Calculated properties

| compound | space group | functional | remark | result |
|---|---|---|---|---|
| non-crystalline Ta₁₂.₂Zr₁₁.₉Hf₇.₂O₆₈.₇ | - | r²SCAN+rVV10 | a learned potential made the glass | density 7.32 g/cc |
| Na3Li(C2O4)2 | P-1 | r²SCAN+rVV10 | - | density 2.43 g/cc; energy above the lowest-energy combination of other phases 36 meV/atom; cohesion energy 5.35 eV atom⁻¹ |
| ScCu₅O₄ | Pc | r²SCAN | - | density 6.14 g/cc; energy above the lowest-energy combination of other phases 62 meV/atom; cohesion energy 4.77 eV atom⁻¹; total DOS at the Fermi energy 0.14 per eV per atom |
| TlGa(SO4)2F2 | P21/c | r²SCAN+rVV10 | - | density 4.73 g/cc; energy above the lowest-energy combination of other phases 4 meV/atom; cohesion energy 4.25 eV atom⁻¹ |
| ScAlTiO5 | P21/c | r²SCAN | - | density 3.68 g/cc; energy above the lowest-energy combination of other phases 27 meV/atom; cohesion energy 6.78 eV atom⁻¹ |
| GaNiF₅ | P2₁2₁2 | r²SCAN+U | - | density 4.83 g/cc; energy above the lowest-energy combination of other phases 19 meV/atom |
| MgCs₂Se₂ | Ibam | r²SCAN+rVV10 | - | density 4.07 g/cc; energy above the lowest-energy combination of other phases -33 meV/atom; cohesion energy 3.25 eV atom⁻¹ |
| Ga₃Y | Pm3̄m | LDA | - | density 6.87 g/cc; energy above the lowest-energy combination of other phases 25 meV/atom; total DOS at the Fermi energy 0.44 per eV per atom |
| Ta₃Bi₄O₁₄ | C2/c | r²SCAN | - | density 9.04 g/cc |
| SnZr₂ | P6₃/mmc | PBEsol | - | density 7.79 g/cc; energy above the lowest-energy combination of other phases 16 meV/atom; total DOS at the Fermi energy 0.32 per eV per atom |
| non-crystalline In₃₃.₉Si₃.₂Mg₂.₈O₆₀.₁ | - | r²SCAN+rVV10 | a learned potential made the glass | density 6.301 g/cc; modulus of elasticity in tension 108.970 GPa; mean cationic coordination number ⟨CN⟩ 5.396; mean nearest-neighbour bond distance 2.118 angstrom; energy of formation ΔEf -1.952 eV atom⁻¹ |
| SnZnS₃ | R3̄ | PBEsol | - | density 4.383 g/cc; mean nearest-neighbour distance 2.320 angstrom; lattice parameter a 6.346 angstrom; lattice constant c 18.27 angstrom; average nearest-neighbor distance at the 4-coordinate S site 2.718 angstrom |
| Mg₃Ba₂O₅ | Immm | r²SCAN | - | density 4.976 g/cc; mean nearest-neighbour distance 2.184 angstrom; lattice parameter a 3.667 angstrom; b lattice parameter 4.156 angstrom; lattice constant c 18.72 angstrom; average distance between Ba and its 8 nearest neighbours 2.820 angstrom |
| TlRb₂KCl₆ | R3̄ | r²SCAN | - | density 3.174 g/cc; mean nearest-neighbour distance 2.791 angstrom; lattice parameter a 7.938 angstrom; lattice constant c 18.03 angstrom; average nearest-neighbor distance at the 6-coordinate K site 3.048 angstrom |
| SnPbFe₂Mn₄ | P4̄m2 | PBEsol | not the ground state; doubtful: the cells may be in different spin or electronic states, so their differences needn't come from the stated change | density 9.888 g/cc; mean nearest-neighbour distance 2.630 angstrom; lattice parameter a 3.948 angstrom; lattice constant c 7.084 angstrom; average nearest-neighbor distance at the 8-coordinate Sn site 2.610 angstrom |
| non-crystalline Si₂₆.₈Al₆.₆Ca₅.₄O₄₅.₉N₁₅.₃ | - | r²SCAN+rVV10 | a learned potential made the glass | density 2.70 g/cc |